r²SCAN+rVV10 run on CaLa4P5 [Immm] finished: ⟨ε2^inter⟩ (800–2500 nm) = 6.7
r²SCAN run on Nb2VRu5B2 [P4/mbm] finished: ⟨ε2^inter⟩ (800–2500 nm) = 18
r²SCAN run on TiMo5Si2 [P-4m2] finished: ⟨ε2^inter⟩ (800–2500 nm) = 44
r²SCAN run on Th4Si3S [I4/mmm] finished: ⟨ε2^inter⟩ (800–2500 nm) = 13
r²SCAN run on TaCoSi [Pnma] finished: ⟨ε2^inter⟩ (800–2500 nm) = 33
r²SCAN run on Mg2Pd8Te [Immm] finished: ⟨ε2^inter⟩ (800–2500 nm) = 38
r²SCAN run on Tb2Rh3Si5 [C2/c] finished: ⟨ε2^inter⟩ (800–2500 nm) = 31
r²SCAN run on Ca2MgZn3Si4 [P-4m2] finished: ⟨ε2^inter⟩ (800–2500 nm) = 11
r²SCAN run on SrRuIr2Ga4 [R-3m] finished: ⟨ε2^inter⟩ (800–2500 nm) = 23
r²SCAN run on Ba2AgSn [P21/m] finished: ⟨ε2^inter⟩ (800–2500 nm) = 16
r²SCAN run on Nb2MnRh3 [Cmmm] finished: ⟨ε2^inter⟩ (800–2500 nm) = 39
r²SCAN run on Sc3PdIn3Ge2 [P-62m] finished: ⟨ε2^inter⟩ (800–2500 nm) = 22
r²SCAN run on Ba3Ag3Ga8 [Immm] finished: ⟨ε2^inter⟩ (800–2500 nm) = 31
r²SCAN run on HfTi2Rh5 [Pbam] finished: ⟨ε2^inter⟩ (800–2500 nm) = 44
r²SCAN run on YZr2Ti2 [P4/mbm] finished: ⟨ε2^inter⟩ (800–2500 nm) = 36
r²SCAN run on La2Pd3AuP4 [P-4m2] finished: ⟨ε2^inter⟩ (800–2500 nm) = 29